Simulation summary

DFT (r2SCAN) gives Y2Mn4Ga3C3 (space group C2) an occupied Ga 4p band centre relative to EF of -3.42 eV, a number of electrons in occupied 2p states per C atom of 3.4 and an occupied C 2p band centre relative to EF of -4.04 eV.